[PBEsol, with HSE06's band energies] CuAu-ordered AlGaAs2 [#115], carriers: both: electron mobility from full matrix elements, along the best axis = 1700 cm²/(V s), electron mobility in the basal plane, where the crystal is tetragonal, trigonal or hexagonal = 1600 cm²/(V s), electron mobility along c, where the crystal is tetragonal, trigonal or hexagonal = 1700 cm²/(V s), weighted electron mobility, the mobility times the density-of-states mass to the power 3/2 = 260 cm²/(V s), momentum relaxation time of electrons = 160 fs, size of the Seebeck coefficient with 10¹⁸ electrons per cm³, by that model = 290 μV/K